Crystal  Theory  Remark  Phonon heat capacity C<sub>v</sub>(500 K) in the harmonic approximation [J g⁻¹ K⁻¹]  Phonon heat capacity C<sub>v</sub>(600 K) in the harmonic approximation [J g⁻¹ K⁻¹]
amorphous Si–C–N–H (47 at.% Si, 9 at.% C, 25 at.% N and 19 at.% H, mass density 2.020 g cm⁻³)  r²SCAN+rVV10  a learned potential made the glass  1.05  1.12